Crystal & Space group & Theory & Remark & Magnetic moment per formula unit [μB] \\
\hline
barium titanium vanadium oxide Ba2TiVO6 & P4/mmm & DFT-PBE & doubtful: the smearing may have much effect on the result; other calculations of this phase find no net moment & 0.98 \\
LuAg4In & F-43m & DFT-r2SCAN & - & 0.00 \\
chromium niobium vanadium oxide CrNbVO6 & Cmmm & r2SCAN+U & - & 4.00 \\
sodium platinum vanadium fluoride Na6PtV2F18 & P1 & PBE+U & another spin order may be lower & 2.00 \\
Eu-La-Pt-Al compound EuLa3Pt2Al14 & Imm2 & PBE+U & another spin order may be lower & 7.06 \\
Tc-Ni compound Tc3Ni & P6_3/mmc & DFT-r2SCAN & - & 0.00 \\
vanadium iridium silicide V6IrSi & Pm-3 & DFT-r2SCAN & - & 0.00 \\
YIn24Al7N32 & P1 & r2SCANh & - & 0.00 \\
hafnium nickel phosphide Hf2Ni12P7 & P-6 & DFT-PBE & - & 0.00 \\
ScSeCl & Pmmn & r2SCAN+rVV10 & - & 0.00 \\
manganese cobalt oxide Mn2CoO3 & P-3m1 & DFT-PBEsol & other calculations of this phase find no net moment & 11.12 \\
Ca2FeNbO6 & P4/mmm & DFT-r2SCAN & another spin order may be lower & 4.72 \\
Hg2OF2 & C2/m & DFT-r2SCAN & - & 0.00 \\
BaFeCO2 & P4/mmm & rev-vdW-DF2 & another spin order may be lower & 1.63 \\
Fe-Co-Pd compound FeCoPd2 & Fm-3m & DFT-PBEsol & another spin order may be lower & 5.57 \\
CdI2-type cobalt dibromide & - & DFT (LDA) & other calculations of this phase find no net moment & 2.98 \\